DFT results

HSE06 run on L12 CrPt3 finished: unit cell volume (Z = 1) = 59.24 Å³
r2SCAN run on kesterite Cu2ZnSnSe4 (I-4) finished: unit cell volume (Z = 2) = 369.6 Å³, volume per atom = 23.10 Å³
MEAM (force field) run on Ti5Co7 (P-3m1) finished: unit cell volume = 151.6 Å³, number of atoms in the cell = 12, volume per atom = 12.63 Å³
HSE06 run on BaMg2Ga2N4 (Cm, #8) finished: unit cell volume (Z = 2) = 239.4 Å³
r2SCAN+rVV10 run on Cs3Sr2Br5Cl2 (I4/mmm) finished: unit cell volume (Z = 2) = 999.8 Å³
r2SCAN run on Ca2Rh4Ge3Sb (P-4m2, #115) finished: unit cell volume = 186.4 Å³, number of formula units Z = 1
PBEsol run on Ba2CdS3 (P-3m1) finished: unit cell volume (6 atoms) = 162.3 Å³, volume per atom = 27.05 Å³
LAK run on ScPdAuZn (F-43m, #216) finished: unit cell volume = 280.7 Å³, number of atoms in the cell = 16
PBEsol run on Hf3TiB4 (Cmmm) finished: unit cell volume = 210.9 Å³, number of formula units Z = 2
PET-OMAD-S (machine-learned potential) run on Nb (Fddd) finished: unit cell volume = 142.5 Å³, number of atoms in the cell = 8
r2SCAN run on orthorhombic SrHfO3 (Pnma, #62) finished: unit cell volume = 271.2 Å³, number of formula units Z = 4
PBEsol run on PbSnS3 (C2/m, #12) finished: unit cell volume (20 atoms) = 486.7 Å³
r2SCAN run on LaPdAuAl2 (P4/nmm, #129) finished: unit cell volume (10 atoms) = 203.5 Å³, volume per atom = 20.35 Å³
r2SCAN run on RbOsF8 (P4/nmm, #129) finished: unit cell volume (20 atoms) = 283.8 Å³, volume per atom = 14.19 Å³
HSE06 run on Mg5Au3 (Cmmm, #65) finished: unit cell volume = 296.5 Å³, number of formula units Z = 2, volume per atom = 18.53 Å³
PBE0 run on Al4NP3 (Cm, #8) finished: unit cell volume = 279.1 Å³, number of formula units Z = 2